crystal	symmetry	system	theory	strain along the (0001) plane normal [%]
magnesium carbodiimide (MgCN2)	R-3m	-2% biaxial strain in the (0001) plane	r²SCAN	0.591
BaLaTe2	R-3m	+2% biaxial strain in the (0001) plane	r²SCAN	-2.154
Mg2CdZn3Te6	P3m1	+0.8% biaxial strain in the (0001) plane	r²SCAN	-0.531
AlCu4Ni2	R3m	-0.8% biaxial strain in the (0001) plane	GGA-PBEsol	0.515
2H-aluminum monophosphide	-	-1% biaxial strain in the (0001) plane	r²SCAN	0.477
Bi4Se7Si	P-3m1	-1.5% biaxial strain in the (0001) plane	r2SCAN+rVV10	1.499
NiAs-type AlAs	P63/mmc	+2.4% biaxial strain in the (0001) plane	r²SCAN	-1.152
WSSe	R3m	+1.5% biaxial strain in the (0001) plane	r2SCAN+D3(BJ)	-0.772
ZrS2	R-3m	+0.5% biaxial strain in the (0001) plane	r2SCAN+D3(BJ)	-0.262
CeInRh	P-62m	+0.75% biaxial strain in the (0001) plane	r²SCAN	-0.976
AsInSeZn	R3m	+3% biaxial strain in the (0001) plane	HSE	-1.742